| formula | space group | system | experiment | functional | remark | result |
|---|---|---|---|---|---|---|
| triclinic C10H10AuN2Se8 | P-1 | - | - | r2SCAN+D3(BJ) | - | volume 14.8 Å³/atom |
| orthorhombic As2 Rb2 Si1 | Ibam | - | - | DFT-r2SCAN | - | shear modulus 10 GPa; Young's modulus 27 GPa |
| orthorhombic Cu5 Ga2 Pt1 | Pbam | - | - | DFT-r2SCAN | - | states at Fermi level with spin-orbit coupling 0.31 per eV per atom |
| orthorhombic Ge1 La4 Ni3 | Pmm2 | - | - | DFT-r2SCAN | - | states at the Fermi level per eV per atom of its element (La 5d) 0.85; states at the Fermi level per eV per atom of its element (La 4f) 0.070; states at the Fermi level per eV per atom of its element (Ni 3d) 0.47; states at the Fermi level per eV per atom of its element (Ge 4s) 0.008; states at the Fermi level per eV per atom of its element (Ge 4p) 0.21 |
| orthorhombic rubidium dysprosium double sulfate | Pnna | - | - | DFT-r2SCAN | - | mean Bader basin volume (Rb) 25.1 Å³; mean Bader basin volume (Dy) 13.1 Å³; mean Bader basin volume (S) 3.3 Å³; mean Bader basin volume (O) 14.7 Å³ |
| cubic Cu1 Ir1 Sc2 | Fm-3m | +2.4% (110) biaxial strain | - | MACE-MPA-0 (machine-learned potential) | - | lowest optical phonon at the zone centre (negative if imaginary) 58.31 cm⁻¹ |
| Cu2WO4 | P-1 | Ta on W's site, site 2i at 0.49 0.07 0.82 | - | r2SCAN with HSE06 band edges | further charges may be stable | emission width at 300 K (electron capture at charge 0) 0.29 eV |
| rhombohedral Al2 Ba1 Bi2 O7 | R32 | -1.5% (0001) biaxial strain | - | MACE-MPA-0 (machine-learned potential) | without LO-TO splitting | highest zone-center phonon 859 cm-1 |
| amorphous Ta2O5 | - | Ni in an interstitial position, ⟨…⟩ over sites | - | DFT-HSE06 | this method missed its lab check; a learned potential made the glass; only 2 of 6 sites gave a value | vertical level above valence band (charge +2 to +3) -0.04 eV; vertical level below conduction band (charge +2 to +3) 5.01 eV |
| orthorhombic Co1 Ir1 Ru1 Ta1 | Pmmm | - | - | HISS+SOC | - | density of states within about 0.2 eV of the Fermi level 0.370 states/eV per atom; mean Fermi velocity 6.689 10⁵ m/s |
| (105) tetragonal Ni2 Pr1 Si2 surface | I4/mmm | spin-unpolarized | - | DFT-r2SCAN | - | surface energy 1.53 J/m2 |
| rutile GeO2 | P42/mnm | - | density 6.3 g/cm³ (tetragonal), cohesive energy 340.9 kcal/mol (rutile) | DFT-r2SCAN | - | density 6.22 g/cm³; energy above competing phases -472 meV/atom; cohesive energy 5.00 eV/atom |
| TaNbPd6 | Pmm2 | - | - | DFT-r2SCAN | - | bulk modulus 220 GPa |
| K3YIn2O6 | C2/m | - | - | DFT-r2SCAN | - | electrons per atom (filled shells, In 5p) 0.7; band centre from the valence band top (filled shells, In 5p) -2.21 eV; electrons per atom (filled shells, O 2p) 5.1; band centre from the valence band top (filled shells, O 2p) -1.15 eV |
| trigonal Cl8 Cs1 Cu2 Ni1 | P-3 | - | - | r2SCAN+U+rVV10 | - | computed band gap 0.00 eV |
| cubic Li1 S8 Y6 | Fm-3m | - | - | the RPA on formation and cohesion (on r2SCAN's orbitals) | - | cohesive energy by the RPA 5.52 eV per atom; formation energy by the RPA -2.26 eV per atom |
| monoclinic Mo1 S4 V1 | P2/m | - | - | AM05+SOC | - | density of states within about 0.2 eV of the Fermi level 0.589 states/eV per atom |
| monoclinic F1 Ge1 O4 Pa1 | C2/m | - | - | DFT-r2SCAN | - | electron mass (along b) 26 m_e; electron mass (at 8° from c) 36 m_e |
| Li3Pb2PaSe6 | C2/m | - | - | r2SCAN+rVV10 | - | distance to the next valence band 0.61 eV |
| 2H epsilon-gallium monoselenide | - | - | - | r2SCAN+rVV10 shifted to the HSE06 gap | - | computed onset above band gap 0.25 eV; onset of direct absorption at 10 per μm 3.58 eV; direct absorption at 589 nm 1.0 per μm; efficiency of an ideal solar cell 0.5 μm thick by direct absorption 17.9 % |
| MoMnNi2P4 | Pmm2 | - | - | DFT-r2SCAN | - | resistivity times mean free path along worst axis 42.1 ×10⁻¹⁶ Ω m² |
| amorphous Ge-Te-Se (39 at.% Te and 16 at.% Se, balance Ge) | - | - | - | r2SCAN with HSE06's shift | a learned potential made the glass | refractive index at 1550 nm 4.233 |
| monoclinic Cr1 F5 Na3 | Cm | - | - | r2SCANh | - | largest atomic moment 3.12 μB; magnetisation 0.00 T; lead of parallel spins over the best other order -16 meV per magnetic atom |
| monoclinic Ca2 Ga1 Ir1 O6 | P2_1/c | - | - | DFT-r2SCAN | - | elastic constant (C44) 102 GPa; elastic constant (C55) 71.0 GPa; elastic constant (C66) 77.3 GPa; elastic constant (C15) -10.6 GPa; elastic constant (C25) -5.3 GPa; elastic constant (C35) 9.7 GPa |